According to DFT (r2SCAN), NiSb2 with Cu on 2 of 8 Ni sites and Sn on 3 of 16 Sb sites has a ΔV/V on formation from the elements of -10.9 %, a ΔH$_f$ of -0.130 eV/atom and an energy above competing phases of 0.029 eV/atom.
According to DFT (r2SCAN), PtBi2 has a ΔV/V on formation from the elements of -11.4 %, a ΔH$_f$ of -80.1 kJ/mol, an energy above competing phases of -26.4 kJ/mol, a Young's modulus (Y) of 96.9 GPa, a bulk modulus (K) of 90 GPa and a shear modulus (μ) of 37 GPa.
According to DFT (r2SCAN), Ag$_3$In:Cu (3 Cu_Ag per 15 Ag sites) has a ΔV/V on formation from the elements of -6.24 %, a ΔH$_f$ of -0.00973 eV/atom and an energy above competing phases of 0.036 eV/atom.
At the DFT (r2SCAN) level, solid CoSn$_2$ shows a ΔV/V on formation from the elements of -17.8 %, a ΔH$_f$ of 7.44 kJ/mol, an energy above competing phases of 9.9 kJ/mol, a Young's modulus (Y) of 160 GPa, a bulk modulus (K) of 116 GPa and a shear modulus (μ) of 63 GPa.
According to DFT (r2SCAN), Au$_5$Sn:Ag (4 Ag_Au per 20 Au sites) has a ΔV/V on formation from the elements of -4.25 %, a ΔH$_f$ of -0.0575 eV/atom and an energy above competing phases of 0.0067 eV/atom.
At the DFT (r2SCAN) level, PtAl with In on 2 of 12 Al sites shows a ΔV/V on formation from the elements of -8.20 %, a ΔH$_f$ of -0.988 eV/atom and an energy above competing phases of 0.036 eV/atom.
At the DFT (r2SCAN) level, Cu5Sn4 with Pd on 2 of 15 Cu sites and Zn on 2 of 12 Sn sites shows a ΔV/V on formation from the elements of -5.00 %, a ΔH$_f$ of -0.1145 eV/atom and an energy above competing phases of 0.0177 eV/atom.
According to DFT (r2SCAN), Cu6Sn5 with Al on 1 of 10 Sn sites has a ΔV/V on formation from the elements of -5.27 %, a ΔH$_f$ of -0.0472 eV/atom and an energy above competing phases of 0.032 eV/atom.
At the DFT (r2SCAN) level, Pd$_2$Al:Pb (4 Pb_Al per 8 Al sites) shows a ΔV/V on formation from the elements of -8.68 %, a ΔH$_f$ of -0.534 eV/atom and an energy above competing phases of 0.040 eV/atom.
According to DFT (r2SCAN), Cu5Sn4 with Pd on 2 of 15 Cu sites has a ΔV/V on formation from the elements of -6.37 %, a ΔH$_f$ of -0.1137 eV/atom and an energy above competing phases of 0.0103 eV/atom.
According to DFT (r2SCAN), solid AgAl has a ΔV/V on formation from the elements of -0.383 %, a ΔH$_f$ of -4.62 kJ/mol and an energy above competing phases of -4.6 kJ/mol.
According to DFT (r2SCAN), solid Pt$_2$In$_3$ has a ΔV/V on formation from the elements of -8.05 %, a ΔH$_f$ of -289.5 kJ/mol, an energy above competing phases of 0.70 kJ/mol, a Young's modulus (Y) of 126 GPa, a bulk modulus (K) of 128 GPa and a shear modulus (μ) of 47 GPa.
At the DFT (r2SCAN) level, Ag9In4 with Al on 3 of 16 In sites shows a ΔV/V on formation from the elements of -5.39 %, a ΔH$_f$ of -0.0556 eV/atom and an energy above competing phases of -0.0072 eV/atom.
At the DFT (r2SCAN) level, solid PdGa shows a ΔV/V on formation from the elements of -13.5 %, a ΔH$_f$ of -128.0 kJ/mol and an energy above competing phases of -20 kJ/mol.
At the DFT (r2SCAN) level, solid FeSn$_2$ shows a ΔV/V on formation from the elements of -13.20 %, a ΔH$_f$ of 17.88 kJ/mol and an energy above competing phases of 17.88 kJ/mol.
According to DFT (r2SCAN), CuSn:Al (3 Al_Sn per 10 Sn sites) (remark: it fails the test of stability) has a ΔV/V on formation from the elements of -1.71 %, a ΔH$_f$ of -0.0404 eV/atom and an energy above competing phases of 0.088 eV/atom.
According to DFT (r2SCAN), Ag$_3$In:Bi (2 Bi_In per 5 In sites) has a ΔV/V on formation from the elements of -6.58 %, a ΔH$_f$ of 0.0217 eV/atom and an energy above competing phases of 0.0490 eV/atom.
At the DFT (r2SCAN) level, CuGa$_2$:Au (1 Au_Cu per 7 Cu sites) shows a ΔV/V on formation from the elements of -7.55 %, a ΔH$_f$ of -0.0783 eV/atom and an energy above competing phases of 0.021 eV/atom.
According to DFT (r2SCAN), Cu3Sb with Pb on 2 of 6 Sb sites has a ΔV/V on formation from the elements of -9.70 %, a ΔH$_f$ of 0.129 eV/atom and an energy above competing phases of 0.12 eV/atom.
At the DFT (r2SCAN) level, NiSb$_2$:Pt (2 Pt_Ni per 8 Ni sites) shows a ΔV/V on formation from the elements of -12.53 %, a ΔH$_f$ of -0.2696 eV/atom and an energy above competing phases of 0.0092 eV/atom.
According to DFT (r2SCAN), Cu$_5$Sn$_4$:Pt (3 Pt_Cu per 15 Cu sites) has a ΔV/V on formation from the elements of -6.58 %, a ΔH$_f$ of -0.182 eV/atom and an energy above competing phases of 0.016 eV/atom.
At the DFT (r2SCAN) level, Cu$_5$Zn$_8$:Al (3 Al_Zn per 16 Zn sites) shows a ΔV/V on formation from the elements of -3.73 %, a ΔH$_f$ of -0.126 eV/atom and an energy above competing phases of 0.016 eV/atom.
At the DFT (r2SCAN) level, PdSn shows a ΔV/V on formation from the elements of -8.48 %, a ΔH$_f$ of -111.0 kJ/mol and an energy above competing phases of -14.6 kJ/mol.
At the DFT (r2SCAN) level, CuGa$_2$:In (3 In_Ga per 14 Ga sites) shows a ΔV/V on formation from the elements of -7.55 %, a ΔH$_f$ of -0.0486 eV/atom and an energy above competing phases of 0.024 eV/atom.